First-principles data

Formula  Space group  System  Method  Result
Cu2SiS3  Imm2  temperature: 600, doping: 20  r²SCAN  two-signed Seebeck coefficient at 600 K 48 μV/K; ratio of the best axis's power factor to that of a mix of grains, with holes 2.16
OsPbTl2O6  R-3  -  Boltzmann transport in two models of scattering (r2SCAN's bands fitted to HSE06's, with spin-orbit coupling)  two-signed Seebeck coefficient at 600 K -57 μV/K